Calculated properties

According to PET-OMAD-S (machine-learned potential), PtSn4 (Ccce) has a unit cell volume (20 atoms) of 468.2 Å³ and a volume per atom of 23.41 Å³.
According to r²SCAN+rVV10, ReCd11As24 (P2) has a cell volume (72 atoms) of 1759 Å³.